Calculated properties

Crystal & Symmetry & Theory & Result \\
\hline
TaSi3C4 & P-43m & MACE-MPA-0 (machine-learned potential) & volume of the conventional unit cell 91.49 Å³; number of atoms in the cell 8 \\
rhombohedral Sb & R-3m & PET-OMAD-S (machine-learned potential) & conventional cell volume (hexagonal axes) 178.5 Å³; number of atoms in the cell 6 \\
La$_{4}$BC$_{5}$ & P4/mmm, tetragonal & r²SCAN & unit-cell volume 171.5 Å³; number of atoms in the cell 10 \\
HfZrO4 & I-4m2 & rev-vdW-DF2 & cell volume V (12 atoms) 170.6 Å³ \\
NbSi5C4Ge2 & P3m1 & r²SCAN & volume of the conventional unit cell (Z = 1) 164.3 Å³; volume per atom 13.69 Å³ \\
Cd5SeTe4 & Cm & Stillinger-Weber (force field) & unit-cell volume 653.1 Å³; number of formula units Z 2 \\
CoNiGe$_{2}$ & Pmn2$_{1}$, orthorhombic & GGA-PBEsol & unit cell volume (Z = 2) 103.1 Å³ \\
SrCaCd$_{4}$Al$_{4}$N$_{8}$ & P1, triclinic & GGA-PBEsol & unit cell volume (18 atoms) 241.6 Å³; volume per atom 13.42 Å³ \\